Simulation summary

Compound	Space group	Theory	Unit-cell volume [Å³]	Number of atoms in the cell	Volume per atom [Å³]
wurtzite InN	P63mc	PBE+D3	62.88	4	15.72